Computed values

NbNi4As2 (space group P42/mnm, No. 136) / r²SCAN / volume of the unit cell (14 atoms) 177.7 Å³
Ti2MoFe6 (space group P-62m, No. 189) / r²SCAN / unit cell volume (Z = 4) 475.2 Å³
BeZn2O3 (space group Imm2) / r²SCAN / unit cell volume (Z = 2) 119.6 Å³ / volume per atom 9.963 Å³
CrSeS (space group P-3m1) / r2SCAN+rVV10 / conventional cell volume (6 atoms) 112.1 Å³ / volume per atom 18.68 Å³
Mg2SbBr (space group R-3m) / GGA-PBE / cell volume V (hexagonal axes) 326.1 Å³ / number of formula units Z 3
skutterudite IrAs3 / r²SCAN / cell volume V 617.3 Å³ / number of atoms in the cell 32
anosovite-type Ta3N5 / GGA-PBEsol / volume of the unit cell (Z = 4) 406.7 Å³
PaMn2Ga2 (space group I4/mmm, No. 139) / r²SCAN / cell volume (Z = 2) 180.5 Å³
Sr2TiMnO6 (space group P4/mmm, No. 123) / GGA-PBEsol (remark: not the ground state) / cell volume 113.1 Å³ / number of atoms in the cell 10
InBO3 (space group R32, No. 155) / r²SCAN / volume of the unit cell (hexagonal axes) 660.0 Å³ / number of atoms in the cell 60
TiSe2I2 (space group C2/m, No. 12) / HSE06+D3 / conventional cell volume (Z = 4) 611.4 Å³ / volume per atom 30.57 Å³
InYO2 (space group P63/mmc, No. 194) / SCAN / volume of the unit cell (Z = 2) 133.0 Å³